cubic Cs₂InBiI₆ (cesium indium bismuth iodide) in Fm-3m, #225, (111) in-plane biaxial strain of -3% | GGA-PBEsol | cell volume per atom 47.4 Å^3/atom
tetragonal Ge₈S₃Se₄Te in P4/mmm, #123 | DFT-LDA | cell volume per atom 21.3 Å^3/atom
orthorhombic Mn-Fe-Co-Ni compound MnFeCo₃Ni₃ in Cccm, #66, (001) in-plane biaxial strain of -2% | r²SCAN | cell volume per atom 11.0 Å^3/atom
orthorhombic Cu₁₆Cd₈Sn₇ReTe₁₆S₁₆ in Fmm2, #42 | r2SCAN+rVV10 | cell volume per atom 24.8 Å^3/atom
orthorhombic MnCr₃O₈ (manganese chromium oxide) in Cmc2₁, #36 | r2SCAN+U | cell volume per atom 10.4 Å^3/atom
tetragonal Sc-Mn-Pd compound Sc₅Mn₄Pd in P4/mmm, #123 | MACE-MPA-0 (machine-learned potential) | cell volume per atom 17.6 Å^3/atom
monoclinic Sc₂CrS₄ (scandium chromium sulfide) in C2/m, #12 | HSE | cell volume per atom 20.3 Å^3/atom
rhombohedral Ni₃CoFeRuO₈ in R3m, #160 | r2SCAN+U | cell volume per atom 10.6 Å^3/atom
tetragonal ordered MgSe₀.₅Te₀.₅ in P4/mmm, #123 | MACE-MPA-0 (machine-learned potential) | cell volume per atom 23.8 Å^3/atom
Fe3PdPtNi7 in Pmmm | EAM (force field) | cell volume per atom 11.7 Å^3/atom
rhombohedral SrReF₆ (strontium rhenium fluoride) in R-3, #148 | GGA-PBEsol | cell volume per atom 20.3 Å^3/atom
La2CuInS5 in Cmc21 | r2SCAN+rVV10 | cell volume per atom 21.3 Å^3/atom